{"formula": "RhAgCu₂", "sg": "Pmm2, No. 25", "xc": "r2SCAN+SOC", "volume of the conventional unit cell [Å³]": 54.62, "number of atoms in the cell": 4}
{"formula": "CsCu2Br3", "sg": "Cmcm", "xc": "DFT-r2SCAN", "cell volume (Z = 4) [Å³]": 705.1}
{"formula": "Cr(OH)F₂·H₂O", "sg": "Cc, No. 9", "xc": "r2SCAN+U+rVV10", "conventional cell volume (32 atoms) [Å³]": 287.4, "volume per atom [Å³]": 8.980}
{"formula": "In5Sb3As2", "sg": "I-4m2", "xc": "PET-OMat-S (machine-learned potential)", "volume of the conventional unit cell [Å³]": 673.9, "number of atoms in the cell": 20, "volume per atom [Å³]": 33.69}
{"formula": "HfTi₂Rh₂NiAl₃", "sg": "Amm2, No. 38", "xc": "r2SCAN-L", "volume of the unit cell (Z = 2) [Å³]": 274.9}
{"formula": "WC-type molybdenum phosphide", "xc": "SevenNet-0 (machine-learned potential)", "volume of the conventional unit cell (Z = 1) [Å³]": 29.20}
{"formula": "Na2CdSnS4", "sg": "I-4", "xc": "DFT-r2SCAN", "unit cell volume (Z = 2) [Å³]": 427.0}
{"formula": "chromium hexacarbonyl", "sg": "Pnma, No. 62", "xc": "r2SCAN+rVV10", "cell volume [Å³]": 739.4, "number of formula units Z": 4}
{"formula": "TaSiI₃Cl₅", "sg": "Pm, No. 6", "xc": "r2SCAN+rVV10", "cell volume [Å³]": 647.2, "number of atoms in the cell": 20, "volume per atom [Å³]": 32.36}
{"formula": "GeIn2Te4", "sg": "R-3m", "xc": "PET-MAD-S 1.6 (machine-learned potential)", "unit cell volume (hexagonal axes, Z = 3) [Å³]": 625.5}
{"formula": "calcium peroxide", "sg": "Pnnm, No. 58", "xc": "r2SCAN+rVV10", "unit-cell volume [Å³]": 72.24, "number of atoms in the cell": 6}
{"formula": "NiIn₂O₅", "sg": "P4₂/mbc, No. 135", "xc": "r2SCAN+U", "unit cell volume (Z = 4) [Å³]": 368.0}
{"formula": "Li₄ZnP₂", "sg": "I2₁2₁2₁, No. 24", "xc": "r2SCAN+rVV10", "conventional cell volume [Å³]": 398.4, "number of formula units Z": 4}
{"formula": "Na2ZrF6", "sg": "P-31m", "xc": "DFT-PBEsol", "conventional cell volume (Z = 1) [Å³]": 126.6}
{"formula": "BaAu₂PbTe₄", "sg": "I222, No. 23", "xc": "PET-MAD-S 1.6 (machine-learned potential)", "cell volume (Z = 2) [Å³]": 558.9}
{"formula": "Cs₃SO₄F", "sg": "P4̄3m, No. 215", "xc": "DFT-r2SCAN", "cell volume [Å³]": 208.8, "number of formula units Z": 1}
{"formula": "CaHg(O₂)₂", "sg": "P2₁/c, No. 14", "xc": "DFT-HSE06", "volume of the unit cell [Å³]": 162.0, "number of atoms in the cell": 12, "volume per atom [Å³]": 13.50}
{"formula": "Mn₂Au₅Si", "sg": "Pbam, No. 55", "xc": "PET-OMat-S (machine-learned potential)", "volume of the conventional unit cell (16 atoms) [Å³]": 269.2}
{"formula": "TaNbSb₂O₁₀", "sg": "Amm2, No. 38", "xc": "r2SCAN+D3(BJ)", "volume of the conventional unit cell (28 atoms) [Å³]": 467.0}
{"formula": "rutile nickel fluoride", "xc": "DFT-PBEsol", "remark": "not the ground state", "unit cell volume [Å³]": 65.56, "number of atoms in the cell": 6}
{"formula": "RbNaCdTe₂", "sg": "P2/c, No. 13", "xc": "MACE-MPA-0 (machine-learned potential)", "unit-cell volume [Å³]": 386.3, "number of atoms in the cell": 10}
{"formula": "CsPt₂Ga₂", "sg": "I4/mmm, No. 139", "xc": "DFT-r2SCAN", "unit cell volume [Å³]": 266.8, "number of formula units Z": 2}
{"formula": "HgZn₃S₂Se₂", "sg": "Cm, No. 8", "xc": "DFT-PBEsol", "cell volume [Å³]": 708.1, "number of formula units Z": 4}
{"formula": "LaY₂", "sg": "P6̄m2, No. 187", "xc": "DFT-PBEsol", "volume of the conventional unit cell [Å³]": 194.2, "number of formula units Z": 2}
{"formula": "FeTeO₃", "sg": "Pnma, No. 62", "xc": "r2SCAN+U", "unit cell volume [Å³]": 252.2, "number of atoms in the cell": 20}
{"formula": "zinc sulfide", "sg": "P6₄22, No. 181", "xc": "r2SCAN+D3(BJ)", "volume of the unit cell [Å³]": 104.1, "number of atoms in the cell": 6, "volume per atom [Å³]": 17.36}
{"formula": "spinel MgIn2O4", "sg": "Fd-3m", "xc": "DFT-r2SCAN", "volume of the conventional unit cell (56 atoms) [Å³]": 715.7, "volume per atom [Å³]": 12.78}
{"formula": "V2CrCo9", "sg": "P4/mmm", "xc": "MACE-MPA-0 (machine-learned potential)", "unit cell volume [Å³]": 131.7, "number of formula units Z": 1}
{"formula": "VMoSe₄", "sg": "P6̄m2, No. 187", "xc": "BEEF-vdW", "unit cell volume [Å³]": 134.4, "number of formula units Z": 1}
{"formula": "MgCdPt₃Si", "sg": "R3m, No. 160", "xc": "r2SCAN+D3(BJ)", "cell volume (hexagonal axes) [Å³]": 288.8, "number of formula units Z": 3}
{"formula": "Tl₂BiP₂S₇", "sg": "C2/c, No. 15", "xc": "DFT-HSE06", "cell volume (Z = 8) [Å³]": 2668}
{"formula": "PrCr₂Si₂C", "sg": "P4/mmm, No. 123", "xc": "DFT-r2SCAN", "unit-cell volume (Z = 1) [Å³]": 88.20}